Computed values

Q: What does r²SCAN+D4 give for hexagonal MoP₂Se₂ (P6₃/mmc)?
A: The unit cell volume is 208.7 Å³, the number of formula units Z is 2 and the volume per atom is 20.87 Å³.

Task: estimate the PBEsol result for rhombohedral CoRh (R-3m).
Answer: unit cell volume (hexagonal axes) 72.84 Å³ and number of formula units Z 3